r2SCAN+U fit to orders, Monte Carlo predicts that Na₂NiHfO₄ [P2/m] (transition: Néel) has a Néel temperature by the fit to orders of 11 K.